Simulation summary

Within r2SCAN+rVV10, Pm$\bar{3}$n V$_{3}$Si(100)/P$\bar{4}$2$_{1}$m BaS$_{3}$(001) (remark: this method failed a lab check: work of separation) is found to have a work of separation of 3.67 J/m².

Fm$\bar{3}$m TiC(100)/Fd$\bar{3}$m TiW(100) [bcc (100)] was studied in r2SCAN+rVV10, where its work of separation equals 5.02 J/m², its shortest distance across equals 2.01 Å and its contact potential equals 0.82 eV.

Within r2SCAN+rVV10, P$\bar{4}$m2 AlGaAs$_{2}$(100) [zincblende (110)]/I$\bar{4}$2d CuGaSe$_{2}$(110) is found to have a work of separation of 1.55 J/m², a shortest distance across of 2.33 Å and an interface dipole of -0.04 eV.

Within r2SCAN+rVV10, Pm$\bar{3}$n Nb$_{3}$Ge(110)/Pbcn W$_{2}$C(010) is found to have a work of separation of 5.77 J/m², a shortest distance across of 2.09 Å and a contact potential of -1.03 eV.